DFT results

IrTeO6 (R-3); r2SCAN; ρ 7.65 g/cm3; decomposition energy ΔEd (compound minus competing phases) 133 meV/atom; cohesive energy 4.00 eV atom⁻¹
ErFe2Al (P63/mmc); r2SCAN; ρ 7.91 g/cm3; decomposition energy ΔEd (compound minus competing phases) 29 meV/atom; D(EF) 0.77 per eV per atom
aluminum(I) fluoride (I4mm); r2SCAN; ρ 2.40 g/cm3; decomposition energy ΔEd (compound minus competing phases) 356 meV/atom; cohesive energy 4.46 eV atom⁻¹; D(EF) 0.16 per eV per atom
Co2Pd2Si (Cmmm); r2SCAN; ρ 8.673 g/cm3; mean nearest-neighbour (NN) spacing 2.381 Å; unit cell dimension a 3.631 Å; unit-cell parameter b 9.568 Å; c-axis length 3.954 Å; average of the 11 shortest interatomic distances from the Co site 2.639 Å